{"compound": "NbZr2W3N6", "space_group": "P3m1", "method": "MACE-MPA-0 (machine-learned potential)", "unit-cell volume (12 atoms) [Å³]": 134.7}